First-principles data

r²SCAN+U run on CeCr3(BO3)4 (space group R32, #155) finished: ab-plane effective electron mass = 3.5 mₑ, electron effective mass along the c axis = 4.7 mₑ
r2SCAN run on LaYMg6 (space group P-6m2, #187) finished: La 5d partial density of states at the Fermi level per eV per La atom = 2.28, La 4f partial density of states at the Fermi level per eV per La atom = 0.078, Y 4d partial density of states at the Fermi level per eV per Y atom = 1.98
r²SCAN+rVV10 run on Ca6RuTe2 (space group P-62m, #189) finished: Vzz(Ru) = 4.96 ×10²¹ V/m², Ru-site field-gradient asymmetry parameter = 0.00, absolute value of eQV_zz/h at the ruthenium nucleus = 55.2 MHz, highest Ru NQR frequency = 16.6 MHz, Vzz(Te) = -3.36 ×10²¹ V/m², Te-site field-gradient asymmetry parameter = 0.00
r²SCAN+rVV10 with HSE06 band edges run on Cd2ZnSe3 (space group Imm2, #44), antisite selenium on the cadmium sublattice, growth conditions most conducive to defect formation finished: formation energy ΔEf with the Fermi level at the center of the bandgap = 1.60 eV
r²SCAN shifted to the HSE06 gap run on K2Sb2(SO4)F6 (space group P21/c, #14) finished: refractive index n for 589 nm light polarised at 35° to the c axis = 1.58, refractive index for 589 nm light polarised parallel to the b-axis = 1.66, refractive index at 589 nm in a direction 49° from the a axis = 1.66
r²SCAN+rVV10 run on CaPb3S4 (space group Cmmm, #65) finished: me* = 0.20 mₑ
PBEsol run on Sr2Pt6Sn (space group C2/m, #12) finished: D(E) averaged from about 0.2 eV below to about 0.2 eV above EF = 0.398 states/eV per atom
r²SCAN with HSE06 band edges run on CdGeAsP (space group Cc, #9), oxygen incorporated on the arsenic sublattice, growth conditions most conducive to defect formation (remark: further charges may be stable) finished: formation energy at the VBM for charge state +1 = 1.57 eV, formation energy at the VBM for charge state 0 = 2.16 eV, formation energy at the VBM for charge state -1 = 2.73 eV
r2SCAN run on Sc6Sb2TeSe3 (space group C2/m, #12) finished: Vzz(Sb) = -0.52 ×10²¹ V/m², Sb-site field-gradient asymmetry parameter = 0.07, absolute value of eQV_zz/h at the antimony nucleus = 6.80 MHz, highest Sb NQR frequency = 2.04 MHz, Vzz(Te) = 3.59 ×10²¹ V/m², Te-site field-gradient asymmetry parameter = 0.33
r2SCAN run on La5Au2Zn (space group I4/mcm, #140) finished: Vzz(Zn) = 2.95 ×10²¹ V/m², Zn-site field-gradient asymmetry parameter = 0.00, absolute value of eQV_zz/h at the zinc nucleus = 8.69 MHz, highest Zn NQR frequency = 2.61 MHz
r²SCAN shifted to the HSE06 gap run on LaBiO4 (space group P21/c, #14) finished: static refractive index n(0) = 2.23, ε∞ = 4.98, n at 589 nm = 2.40, long-wavelength Δn = 0.057, Δn at 589 nm = 0.092, direct absorption onset at α = 1 μm⁻¹ = 2.52 eV
LDA run on ordered Mg0.5Zn0.5O (space group Pmn21, #31) finished: cell volume per atom = 12.0 Å^3/atom